Calculated properties

With DFT-r2SCAN, we obtain for Ta5VCr2 (space group I4/mmm) (+3% biaxial strain in the (110) plane) a strain perpendicular to the (110) plane of -3.022 %.
Calculations on Al3PAs2 (space group I-4m2) (+1.6% biaxial strain in the (110) plane) with DFT-r2SCAN yield a strain perpendicular to the (110) plane of -1.558 %.